DFT results

Ba on Cu's site in BaCuScS3 (space group Cmcm) was studied in HSE, where its (0/+) defect level above the top of the valence band equals 1.74 eV and its (0/+) defect level below the bottom of the conduction band equals 0.03 eV.

Within G₀W₀@r2SCAN (with r2SCAN's spin-orbit coupling added), InAlO3 (space group R-3) is found to have a theoretical E$_{g}$^dir (G0W0+SOC) of 5.36 eV and a theoretical direct QP gap minus fundamental QP gap (G_0W_0, SOC included) of 0.20 eV.

IrPTe (space group Pbca) was studied in r²SCAN, where its atomic volume equals 19 Å^3/atom.

Within r2SCAN+rVV10, YCl$_{3}$ (space group P$\bar{3}$1c) is found to have an energy separation between the two highest valence bands of 0.13 eV.